Computed values

| Formula | Symmetry | System | Functional | Remark | Result |
|---|---|---|---|---|---|
| Ag2CdZn3Ga2S8 | P1 | missing silver atom (v_{Ag}), Wyckoff position 1a (0, 0, 0) | r²SCAN with HSE06 band edges | further charges may be stable | unpaired-electron count n_unp at a net charge of 0 1; unpaired-electron count n_unp at a net charge of -1 0.00 |
| calcite-type scandium borate | - | oxygen self-interstitial (O_{i}) | r²SCAN with HSE06 band edges | - | unpaired-electron count n_unp at a net charge of +1 1; unpaired-electron count n_unp at a net charge of 0 0.00; unpaired-electron count n_unp at a net charge of -2 0.00 |
| bixbyite In2O3 | Ia-3 | Ru on In's site, site 8a at 0 0 0 | r²SCAN with HSE06 band edges | further charges may be stable | unpaired-electron count n_unp at a net charge of +2 3; unpaired-electron count n_unp at a net charge of +1 2 |
| Mg3ZnS4 | P-43m | Mg vacancy | r²SCAN with HSE06 band edges | further charges may be stable | unpaired-electron count n_unp at a net charge of +3 1; unpaired-electron count n_unp at a net charge of +2 0.00; unpaired-electron count n_unp at a net charge of 0 0.00; unpaired-electron count n_unp at a net charge of -1 1; unpaired-electron count n_unp at a net charge of -2 0.00 |
| CaGe2O5 | P-1 | iron atom occupying a germanium lattice site (Fe_{Ge}), 1b site (0, 0, 0.5) | r²SCAN with HSE06 band edges | - | unpaired-electron count n_unp at a net charge of +1 3; unpaired-electron count n_unp at a net charge of 0 4; unpaired-electron count n_unp at a net charge of -1 5 |
| layered perovskite Ca3Ti2O7 | - | aluminum atom occupying a titanium lattice site (Al_{Ti}) | r²SCAN with HSE06 band edges | - | unpaired-electron count n_unp at a net charge of +2 1; unpaired-electron count n_unp at a net charge of +1 0.00; unpaired-electron count n_unp at a net charge of 0 1; unpaired-electron count n_unp at a net charge of -1 0.00 |
| AgCu2NbSe4 | P-42m | Se vacancy | r²SCAN+rVV10 with HSE06 band edges | further charges may be stable | unpaired-electron count n_unp at a net charge of +1 1; unpaired-electron count n_unp at a net charge of 0 0.00; unpaired-electron count n_unp at a net charge of -1 1 |
| chalcopyrite ZnSnP2 | I-42d | P vacancy | r²SCAN with HSE06 band edges | - | unpaired-electron count n_unp at a net charge of +1 0.00; unpaired-electron count n_unp at a net charge of 0 1; unpaired-electron count n_unp at a net charge of -1 0.00 |
| olivine-type Mg2SiS4 | Pnma | N on S's site, site 4c at 0.07 0.25 0.74 | r²SCAN with HSE06 band edges | further charges may be stable | unpaired-electron count n_unp at a net charge of +1 0.00; unpaired-electron count n_unp at a net charge of 0 1; unpaired-electron count n_unp at a net charge of -1 0.00 |
| Ag3TaS4 | P-43m | phosphorus atom occupying a sulfur lattice site (P_{S}) | r²SCAN+rVV10 with HSE06 band edges | - | unpaired-electron count n_unp at a net charge of 0 1; unpaired-electron count n_unp at a net charge of -1 0.00 |
| β-silver metavanadate | Cm | missing vanadium atom (Va_{V}), Wyckoff position 2a (0.87, 0, 0.3) | r²SCAN with HSE06 band edges | further charges may be stable | unpaired-electron count n_unp at a net charge of -1 2; unpaired-electron count n_unp at a net charge of -2 1; unpaired-electron count n_unp at a net charge of -4 1; unpaired-electron count n_unp at a net charge of -5 0.00 |
| Sr2TbAlSe5 | Cmc21 | lithium atom occupying a strontium lattice site (Li_{Sr}), Wyckoff position 4a (0, 0.12, 0) | r²SCAN+rVV10 with HSE06 band edges | - | unpaired-electron count n_unp at a net charge of +1 0.00; unpaired-electron count n_unp at a net charge of 0 1; unpaired-electron count n_unp at a net charge of -1 0.00 |
| Hf3O3N2 | Cm | interstitial Hf | r²SCAN with HSE06 band edges | - | unpaired-electron count n_unp at a net charge of +4 0.00; unpaired-electron count n_unp at a net charge of +3 1; unpaired-electron count n_unp at a net charge of +2 0.00; unpaired-electron count n_unp at a net charge of +1 1; unpaired-electron count n_unp at a net charge of 0 0.00; unpaired-electron count n_unp at a net charge of -1 1 |
| Sr3Ga4O9 | P-1 | lithium atom occupying a strontium lattice site (Li_{Sr}), Wyck. 2i, x/a = 0.06, y/b = 0.05, z/c = 0.19 | r²SCAN with HSE06 band edges | - | unpaired-electron count n_unp at a net charge of +1 0.00; unpaired-electron count n_unp at a net charge of 0 1; unpaired-electron count n_unp at a net charge of -1 0.00 |
| ordered Cd0.25Zn0.75Te | P-43m | zinc self-interstitial (Zn_{i}) | r²SCAN+rVV10 with HSE06 band edges | - | unpaired-electron count n_unp at a net charge of +2 0.00; unpaired-electron count n_unp at a net charge of +1 1; unpaired-electron count n_unp at a net charge of 0 0.00 |
| ZnGaON | Pca21 | carbon atom occupying a nitrogen lattice site (C_{N}) | r²SCAN with HSE06 band edges | - | unpaired-electron count n_unp at a net charge of +1 2; unpaired-electron count n_unp at a net charge of 0 1; unpaired-electron count n_unp at a net charge of -1 0.00 |
| Ba3MgSb2O9 | P63/mmc | magnesium antisite on the barium site (Mg_{Ba}), 4f position, fractional coordinates 1/3, 2/3, 0.09 | r²SCAN with HSE06 band edges | - | unpaired-electron count n_unp at a net charge of +1 1; unpaired-electron count n_unp at a net charge of 0 0.00; unpaired-electron count n_unp at a net charge of -2 0.00 |
| Sr2GaAlSe5 | Cmc21 | magnesium atom occupying a gallium lattice site (Mg_{Ga}) | r²SCAN+rVV10 with HSE06 band edges | further charges may be stable | unpaired-electron count n_unp at a net charge of 0 1; unpaired-electron count n_unp at a net charge of -1 0.00 |
| Bi2WO6 | Pca21 | Bi vacancy, site 4a at 0.02 0.08 0 | r²SCAN with HSE06 band edges | - | unpaired-electron count n_unp at a net charge of +2 1; unpaired-electron count n_unp at a net charge of +1 2; unpaired-electron count n_unp at a net charge of -3 0.00 |
| Sr2CuO2Br | R-3m | Li on Sr's site | r²SCAN with HSE06 band edges | - | unpaired-electron count n_unp at a net charge of 0 1; unpaired-electron count n_unp at a net charge of -1 0.00 |
| ZnRh2Se4 | Fd-3m | fluorine atom occupying a selenium lattice site (F_{Se}) | r²SCAN with HSE06 band edges | further charges may be stable | unpaired-electron count n_unp at a net charge of +1 0.00; unpaired-electron count n_unp at a net charge of 0 1 |
| K2Sn(NH2)6 | R-3 | barium atom occupying a potassium lattice site (Ba_{K}) | r²SCAN with HSE06 band edges | further charges may be stable | unpaired-electron count n_unp at a net charge of +1 0.00; unpaired-electron count n_unp at a net charge of 0 1 |
| WO2Cl2 (tungsten dichloride dioxide) | Pmc21 | selenium atom occupying a chlorine lattice site (Se_{Cl}) | r²SCAN+rVV10 with HSE06 band edges | further charges may be stable | unpaired-electron count n_unp at a net charge of +3 0.00; unpaired-electron count n_unp at a net charge of +2 1; unpaired-electron count n_unp at a net charge of +1 0.00; unpaired-electron count n_unp at a net charge of 0 1; unpaired-electron count n_unp at a net charge of -1 0.00 |
| Ca4SiN4 | P21/c | carbon atom occupying a nitrogen lattice site (C_{N}), reduced coordinates (0.4, 0.53, 0.6), position 4e | r²SCAN with HSE06 band edges | further charges may be stable | unpaired-electron count n_unp at a net charge of +3 0.00; unpaired-electron count n_unp at a net charge of +2 1; unpaired-electron count n_unp at a net charge of 0 1; unpaired-electron count n_unp at a net charge of -1 0.00 |
| zircon-type ZrSiO4 | - | cobalt atom occupying a zirconium lattice site (Co_{Zr}) | r²SCAN with HSE06 band edges | further charges may be stable | unpaired-electron count n_unp at a net charge of +2 1; unpaired-electron count n_unp at a net charge of 0 5; unpaired-electron count n_unp at a net charge of -1 4; unpaired-electron count n_unp at a net charge of -2 3; unpaired-electron count n_unp at a net charge of -3 2 |
| BaMg(CO3)2 | R-3c | Al on Mg's site | r²SCAN with HSE06 band edges | further charges may be stable | unpaired-electron count n_unp at a net charge of +1 0.00; unpaired-electron count n_unp at a net charge of 0 1 |
| ZnWO4 | P2/c | F on O's site, site 4g at 0.28 0.39 0.06 | r²SCAN with HSE06 band edges | further charges may be stable | unpaired-electron count n_unp at a net charge of +1 0.00; unpaired-electron count n_unp at a net charge of 0 1 |
| Ga2TeS2 | Cc | missing gallium atom (v_{Ga}), Wyckoff position 4a (0, 0.07, 0) | r²SCAN+rVV10 with HSE06 band edges | further charges may be stable | unpaired-electron count n_unp at a net charge of +1 0.00; unpaired-electron count n_unp at a net charge of 0 1; unpaired-electron count n_unp at a net charge of -1 0.00; unpaired-electron count n_unp at a net charge of -2 1; unpaired-electron count n_unp at a net charge of -3 0.00 |
| Ba2P2S6 | P21/c | As on S's site, site 4e at 0.31 0.53 0.25 | r²SCAN+rVV10 with HSE06 band edges | - | unpaired-electron count n_unp at a net charge of +3 0.00; unpaired-electron count n_unp at a net charge of +2 1; unpaired-electron count n_unp at a net charge of +1 0.00; unpaired-electron count n_unp at a net charge of 0 1; unpaired-electron count n_unp at a net charge of -1 0.00 |
| BaTi4O9 (barium tetratitanate) | Pmmn | aluminum atom occupying a titanium lattice site (Al_{Ti}), reduced coordinates (0.25, 0.54, 0.69), position 4e | r²SCAN with HSE06 band edges | further charges may be stable | unpaired-electron count n_unp at a net charge of +2 1; unpaired-electron count n_unp at a net charge of -1 0.00 |
| ZrAuIn | F-43m | carbon atom occupying an indium lattice site (C_{In}) | r²SCAN with HSE06 band edges | - | unpaired-electron count n_unp at a net charge of +1 0.00; unpaired-electron count n_unp at a net charge of 0 1; unpaired-electron count n_unp at a net charge of -1 0.00; unpaired-electron count n_unp at a net charge of -2 1 |
| Y3AlO6 | Cmc21 | yttrium self-interstitial (Y_{i}) | r²SCAN with HSE06 band edges | - | unpaired-electron count n_unp at a net charge of +3 0.00; unpaired-electron count n_unp at a net charge of +2 1; unpaired-electron count n_unp at a net charge of +1 2; unpaired-electron count n_unp at a net charge of 0 1 |